Calculations on p-type carriers in tetragonal ordered In0.5Al0.5Sb (P-4m2) with r²SCAN + SOC (remark: The undoped crystal's own electrons and holes change the coefficient by 10 μV/K or more up to 10¹⁸ per cm³ at 900 K, and the second set's often at heavier doping and lower temperature too. Those values hang on the gap, and on giving electrons and holes the same relaxation time. r2SCAN usually makes a gap too narrow. HSE06 gives these bands a gap of 1.02 eV) yield a (PF/τ)_max (300 K) of 4.9 ×10¹⁰ W/(m K² s), a (PF/τ)_max (600 K) of 16 ×10¹⁰ W/(m K² s) and a (PF/τ)_max (900 K) of 34 ×10¹⁰ W/(m K² s).
Calculations on monoclinic NaInSTe (Cc) with DFT (r2SCAN) yield a lowest zone-centre optic mode frequency (negative when imaginary) of 43.71 cm^-1.
With r²SCAN+rVV10, we obtain for a film of RhSi (100) on AlSb (110) a shortest distance across the interface of 2.40 Å and an interface dipole of -0.0585 eV.
With spin-polarised G₀W₀@r²SCAN (with PBEsol+U's spin-orbit coupling added), we obtain for mcconnellite (CuCrO2) (start: r²SCAN) a G0W0 quasiparticle band gap including spin-orbit coupling (r2SCAN starting point) of 2.66 eV, a conduction band edge spin splitting (r2SCAN+G0W0 with SOC) of 0.00 eV and a r2SCAN+G0W0+SOC separation between the conduction band edge and the lowest unoccupied d state of 0.00 eV.
With diffusion Monte Carlo on cohesion (with LDA's fixed nodes, against r²SCAN), we obtain for parawollastonite (CaSiO3) (P21/c) a DMC correction to the cohesive energy of -0.06 eV per atom.
Calculations on orthorhombic LaPd4Zn intermetallic (Cmmm) with DFT-PBEsol yield a near-Fermi-level density of states (DOS, window half-width ≈ 0.2 eV) of 0.390 states/eV per atom, a G_H of 49.46 GPa, a modulus of elasticity (Hill average) of 132.6 GPa, an isotropic Poisson ratio (VRH) of 0.340, a polycrystalline longitudinal elastic wave velocity v_l of 4.540 km s⁻¹ and a polycrystalline shear wave velocity of 2.235 km s⁻¹.
With DFT (r2SCAN), we obtain for tetragonal ZrPdIn5 intermetallic (P4/mmm) a heat of formation of -0.35 eV per atom.
With DFT (r2SCAN), we obtain for Y6CSe2S3 (C2/m) an elastic constant C46 of -13.0 GPa.
With r²SCAN+rVV10, we obtain for a film of hexagonal Co (0001) on Si (111) a shortest distance across the interface of 2.22 Å and an interface dipole of 0.309 eV.
With DFT (r2SCAN), we obtain for hexagonal yttrium cobalt silicide Y2Co3Si (P63/mmc) an ε_1 at 633 nm of -1.0 and an imaginary part of the dielectric function at 633 nm of 25.
Calculations on monoclinic ordered Mg0.25Zn0.25Cd0.5Te0.5Se0.5 (Cm) with DFT-PBEsol yield a polycrystalline longitudinal elastic wave velocity v_l of 3.617 km s⁻¹, a polycrystalline shear wave velocity of 1.752 km s⁻¹ and a Debye temperature from elastic constants of 190.5 K.
Calculations on Ba3WN4 (Pmn21) with r²SCAN shifted to the HSE06 gap yield a refractive index along the a axis at 589 nm of 2.42, a refractive index along the b axis at 589 nm of 2.44 and an index of refraction for c-polarized light (589 nm) of 2.40.
Calculations on tetragonal tantalum germanide Ta3Ge (I-4) with DFT (r2SCAN) yield a Ta 5d partial density of states at the Fermi level per eV per Ta atom of 0.73, a Ge 4s partial density of states at the Fermi level per eV per Ge atom of 0.010 and a Ge 4p partial density of states at the Fermi level per eV per Ge atom of 0.084.
In the lab, LaNb3O9 (perovskite) shows a band gap of 3.22 eV. With GW (G₀W₀@r²SCAN), we obtain for monoclinic lanthanum niobium oxide LaNb3O9 (C2/m) a quasiparticle weight at the valence band maximum of 0.74, a quasiparticle renormalization factor Z at the CBM of 0.79 and a bandgap calculated with spin–orbit coupling (SOC) of 3.38 eV.
With DFT (r2SCAN), we obtain for tetragonal PtCuAu2 intermetallic (P4/mmm) (remark: metallic, and in good metals electrons carry most of the heat) a B/G of 5.08, a longitudinal acoustic velocity of 3.62 km s⁻¹, a transverse speed of sound of 1.43 km s⁻¹, an average sound speed v_avg of 1.62 km s⁻¹, a θ_Debye of 193 K and a κ_min of 0.58 W/(m K).
Calculations on Ni2GeO4 (Fd-3m) with Boltzmann equation in r²SCAN (remark: without scattering by spins) yield a κ_ph anisotropy ratio (max/min, 300 K, r2SCAN-BTE) of 1.00, a 300 K lattice thermal conductivity (LTC) in the lowest-κ direction from r2SCAN Boltzmann transport calculations of 35.89 W/(m K) and an isotropic average of the lattice thermal conductivity at 300 K at the r2SCAN level of 35.89 W/(m K).
With DFT (r2SCAN), we obtain for Sn2ClF3 (P213) an elastic constant C11 of 30.4 GPa, an elastic constant C12 of 16.4 GPa and an elastic constant C44 of 10.3 GPa.
With DFT (r2SCAN), we obtain for orthorhombic titanium ruthenium antimonide Ti5Ru6Sb (Immm) a CIELAB lightness of 80, a CIELAB a* (+ red, − green) of -1, a CIELAB yellow-blue coordinate b* of -2 and a CIELAB chroma C* of 3.
With hybrid DFT (HSE06), we obtain for rhombohedral AlB3As4 (R3m) (uniaxial strain ε = +3% along [1-100]) a calculated E_g (direct) of 1.331 eV, an elastic strain energy of 9.762 meV/atom and a uniaxial stress (+ tensile, − compressive) of 6.566 GPa.
Calculations on orthorhombic praseodymium rhodium germanide Pr3Rh2Ge3 (Cmcm) (nonmagnetic calculation) with DFT (r2SCAN) yield a density ρ of 7.70 g/cc and a density of states at the Fermi energy of 0.636 per eV per atom.
With r²SCAN+U, we obtain for Y2Cu2O5 (Pna21) a density ρ of 5.42 g/cc and an energy relative to competing phases of 20 meV/atom.
Calculations on tetragonal barium yttrium manganese oxide Ba5Y8Mn4O21 (I4/m) with r²SCAN+U and HSE06 yield a band center of the strongest IR absorption of 325 cm^-1, an intensity of the strongest IR band of 7459 km/mol, an infrared intensity sum of 29229 km/mol and a highest longitudinal-optic (LO) polar mode frequency of 606 cm^-1.
Calculations on MnZrF6 (C2/m) with r²SCAN+U+rVV10 shifted to the HSE06 gap yield a refractive index along the b axis at 589 nm of 1.49, a refractive index at 589 nm at 39° to the c axis of 1.54 and a 589 nm refractive index along an indicatrix axis inclined at 51° to a of 1.57.
With r²SCAN+rVV10, we obtain for hexagonal BaAl intermetallic (P63/mmc) a V_zz(Ba) of -4.08 ×10²¹ V/m², an EFG asymmetry (Ba) of 0.00, an abs(C_Q) for Ba of 23.3 MHz and a highest zero-field quadrupole resonance frequency of the Ba nuclei of 11.6 MHz.
Calculations on monoclinic Hf3O5(O2) (P21/m) with r²SCAN+rVV10 yield a net spin moment of 0.00 μB per atom.
Calculations on rhombohedral cobalt hydride Co7H (R-3m) with PBEsol+DMFT at 600 K with a fixed double counting, paramagnetic yield a paramagnetic DMFT band gap of 0.0 eV, a m*/m_DFT from DMFT of 2.10, a DMFT Sommerfeld coefficient per mole of formula units of 91.3 mJ/(mol K²), a largest DMFT instantaneous local moment m_inst along the spin quantisation axis of 1.63 Bohr magnetons and a DMFT long-time local moment along one axis in the paramagnetic state, maximum over sites of 0.80 Bohr magnetons.
With DFT (r2SCAN), we obtain for hexagonal thulium nickel boride TmNi4B (P6/mmm) a width of the hyperbolic region of 0.00 eV and an interband ε_2 averaged over 800–2500 nm of 46.
With HISS, we obtain for Nb (Fddd) (at 9 GPa) a lowest zone-centre optic mode frequency (negative when imaginary) of -33.94 cm^-1.
With r²SCAN with HSE06 band edges, we obtain for V2AlC/α-Ga2O3 (0001) (remark: this method failed its lab check) an n-type barrier height of 0.78 eV and a p-type barrier height of 3.84 eV.
Calculations on rhombohedral C3H12InN (R3m) with HSE06+D3(BJ) (remark: doubtful) yield a hole conductivity effective mass (directional harmonic mean) of 3.517 m₀.
With MACE-MPA-0 (machine-learned potential), we obtain for MgCoAgIn (P-42m) (remark: without LO-TO splitting) a highest optical phonon frequency at Γ of 255 cm^-1.
Calculations on CsCo2PuBr8 (R-3) with r²SCAN+U yield an average Cs Bader charge of 0.89 e, an average Co Bader charge of 1.09 e, an average Pu Bader charge of 2.00 e and an average Br Bader charge of -0.63 e.